Simulation summary

MgMnNi2N (space group P4/mmm) was studied in LDA+SOC, where its net spin moment equals 0.2 Bohr magnetons per atom.
HgIn4SSb4 (space group R3m, No. 160) (+2% strain along [1-100], no Poisson relaxation) was studied in PBEsol, where its softest optical mode frequency at q = 0 (negative if unstable) equals 13.98 cm^-1.
Within r2SCAN, RhAuAl2 (space group Amm2) is found to have a bandgap calculated with spin–orbit coupling (SOC) of 0.00 eV.
Sb2TeS5 (space group Cmcm) was studied in r2SCAN+SOC (remark: The undoped crystal's own electrons and holes change the coefficient by 10 μV/K or more up to 10¹⁹ per cm³ at 600 K and up to 10²⁰ at 900 K, and the second set's often at heavier doping and lower temperature too. Those values, of which some even have their sign reversed, hang on the gap, and on giving electrons and holes the same relaxation time. r2SCAN usually makes a gap too narrow), where its intrinsic Seebeck coefficient along the a axis at room temperature equals -448 uV/K, its intrinsic Seebeck coefficient along the a axis at 600 K equals -290 uV/K, its intrinsic Seebeck coefficient along the a axis at 900 K equals -239 uV/K, its intrinsic Sbb(300 K) equals 677 uV/K, its intrinsic Sbb(600 K) equals 474 uV/K and its intrinsic Sbb(900 K) equals 392 uV/K.
Within r2SCAN, a (1 0 3)-oriented GeSeTh surface (space group I4/mmm, No. 139) (Ge termination above Se and, on the other side, Se termination above Th) is found to have a mean surface energy γ of 1.17 J m-2 and an average isotropic surface stress (positive = tensile) of 1.4 N/m.
MnNb2 (space group I4/mmm, No. 139) was studied in r2SCAN, where its bulk modulus equals 209 GPa.
LaPaSe4 (space group P4/mmm, No. 123) was studied in r2SCAN+rVV10, where its distance to the convex hull equals 56 meV atom⁻¹, its cohesive energy (E_coh) equals 5.47 eV atom⁻¹, its D_calc equals 6.93 g/cm³ and its SOC-corrected formation energy equals -1.827 eV atom⁻¹.
Fe2Co2Al (space group R-3m) was studied in r2SCAN, where its mean Bader effective charge QB of Fe equals -0.02 e, its mean Bader effective charge QB of Co equals -0.86 e and its mean Bader effective charge QB of Al equals 1.76 e.